First-principles data

CdNiF$_6$ [R$\bar{3}$, #148] by r2SCAN+U -> unit-cell volume (hexagonal axes) 294.0 Å³, number of formula units Z 3
wurtzite BN by rev-vdW-DF2 -> cell volume V 23.80 Å³, number of formula units Z 2
Ra$_2$NiN$_2$ [I4/mmm, #139] by DFT-r2SCAN -> unit cell volume (10 atoms) 232.5 Å³
AgC$_2$N$_3$ [Cmcm, #63] by r2SCAN+D3(BJ) -> volume of the conventional unit cell 323.0 Å³, number of formula units Z 4
C15 NbCo$_2$ [Fd$\bar{3}$m, #227] by DFT-r2SCAN -> volume of the conventional unit cell 297.3 Å³, number of formula units Z 8
Hf$_2$TiC$_3$ [P$\bar{3}$m1, #164] by DFT-r2SCAN -> cell volume 70.26 Å³, number of atoms in the cell 6, volume per atom 11.71 Å³
Mg$_4$SiGe [R$\bar{3}$m, #166] by DFT-PBEsol -> unit cell volume (hexagonal axes) 382.5 Å³, number of atoms in the cell 18, volume per atom 21.25 Å³
Po$_3$TeO$_9$ [R$\bar{3}$, #148] by r2SCAN+rVV10 -> cell volume V (hexagonal axes) 1062 Å³, number of atoms in the cell 78, volume per atom 13.61 Å³
LuMnB$_2$ [Pnma, #62] by DFT-r2SCAN -> unit cell volume 185.4 Å³, number of atoms in the cell 16, volume per atom 11.59 Å³
Al$_5$PBi$_2$Sb$_2$ [R3m, #160] by DFT-PBEsol -> cell volume V (hexagonal axes, 30 atoms) 849.7 Å³, volume per atom 28.32 Å³
V$_2$RhPd$_8$ [C2/m, #12] by DFT-r2SCAN -> unit cell volume 320.3 Å³, number of atoms in the cell 22
Ba$_3$NAs [P6$_3$/mmc, #194] by PET-OMAD-S+D3(BJ) (machine-learned potential) -> cell volume V 279.0 Å³, number of atoms in the cell 10